DFT results

Compound	Space group	Theory	Result
InB2N3	Cm	DFT (PBE)	volume of the unit cell 132.6 Å³; number of formula units Z 2
barium titanium sulfide	P4mm	MACE-MPA-0 (machine-learned potential)	volume of the unit cell 114.2 Å³; number of formula units Z 1
YFAt2	Cm	r2SCAN+rVV10	volume of the unit cell (8 atoms) 236.6 Å³
In$_7$NP$_6$	R3m	DFT (PBEsol)	volume of the unit cell (hexagonal axes, 42 atoms) 1004 Å³
trippkeite (copper(II) metaarsenite)	-	PET-OMat-S+D3(BJ) (machine-learned potential)	volume of the unit cell 421.1 Å³; number of atoms in the cell 28; volume per atom 15.04 Å³
HfTa$_2$WSi$_2$	Fmm2	PET-OMAD-S (machine-learned potential)	volume of the unit cell 381.7 Å³; number of atoms in the cell 24; volume per atom 15.90 Å³
chalcopyrite cadmium tin phosphide	-	PET-MAD-S 1.6 (machine-learned potential)	volume of the unit cell 408.6 Å³; number of formula units Z 4; volume per atom 25.54 Å³
Y$_4$RuCu$_3$	P4/mmm	r2SCAN+rVV10	volume of the unit cell (Z = 1) 161.7 Å³
CsLa2Br4Cl	C2/m	HSE06+D3	volume of the unit cell (32 atoms) 992.0 Å³
CaAs$_2$O$_6$	P$\bar{3}$1m	DFT (PBEsol)	volume of the unit cell 103.7 Å³; number of atoms in the cell 9
Sn2SeS3	P-3m1	r2SCAN+D3(BJ)	volume of the unit cell 286.5 Å³; number of atoms in the cell 12; volume per atom 23.87 Å³
NbIrCuAl	P4$_2$/mmc	PET-OMat-S (machine-learned potential)	volume of the unit cell (Z = 2) 119.8 Å³
MgS$_2$	Pa$\bar{3}$	PET-OMat-S (machine-learned potential)	volume of the unit cell 231.1 Å³; number of formula units Z 4
SrLa$_2$CSn	P4/mmm	HSE06 hybrid DFT	volume of the unit cell (5 atoms) 144.9 Å³
BeFeF$_4$	I$\bar{4}$	r2SCAN+U	volume of the unit cell 202.6 Å³; number of formula units Z 2
GaNH$_2$	P3m1	rev-vdW-DF2	volume of the unit cell 41.68 Å³; number of formula units Z 1; volume per atom 10.42 Å³
In$_2$AsSb	P4/nmm	DFT (PBEsol)	volume of the unit cell 203.6 Å³; number of formula units Z 2
V$_2$MoO$_8$	Cmm2	PET-MAD-S 1.6 (machine-learned potential)	volume of the unit cell 293.4 Å³; number of atoms in the cell 22
Ni3O4(OH)2	P-1	r2SCAN meta-GGA	volume of the unit cell 96.36 Å³; number of atoms in the cell 11
LaCeCu$_2$Sn$_2$	P$\bar{6}$m2	DFT (PBEsol)	volume of the unit cell 277.5 Å³; number of atoms in the cell 12
VNi$_2$Ga	P4/mmm	DFT (PBEsol)	volume of the unit cell 46.73 Å³; number of formula units Z 1
Rb2PdC2	Pnnm	r2SCAN+rVV10	volume of the unit cell 259.3 Å³; number of atoms in the cell 10
Y$_6$In$_3$O$_2$	I4/mmm	MACE-MPA-0 (machine-learned potential)	volume of the unit cell (Z = 2) 545.3 Å³
C$_6$H$_{18}$Cl$_2$N$_2$O$_2$Zn	P2$_1$	r2SCAN+rVV10	volume of the unit cell 600.8 Å³; number of formula units Z 2
Zr$_4$Ti$_3$Mn$_5$V$_4$	I4mm	MACE-MPA-0 (machine-learned potential)	volume of the unit cell (Z = 2) 491.4 Å³
Sc$_2$Si	P6$_3$/mmc	SevenNet-l3i5 (machine-learned potential)	volume of the unit cell (Z = 2) 113.8 Å³
WTiCo$_8$Al$_2$	P3m1	PET-OMat-S (machine-learned potential)	volume of the unit cell (Z = 1) 144.3 Å³
AlB2-type VB2	P6/mmm	DFT-LDA	volume of the unit cell 22.55 Å³; number of formula units Z 1
BaSr$_5$O$_6$	Cmmm	HSE06 hybrid DFT	volume of the unit cell (Z = 2) 428.4 Å³
B20 osmium monosilicide	-	DFT (PBE)	volume of the unit cell (Z = 4) 110.1 Å³; volume per atom 13.76 Å³
Y$_{11}$Nb$_3$O$_{24}$	P1	r2SCAN meta-GGA	volume of the unit cell (38 atoms) 508.1 Å³
Zr$_4$V$_4$Al$_3$Ga	Amm2	r2SCAN meta-GGA	volume of the unit cell 421.1 Å³; number of formula units Z 2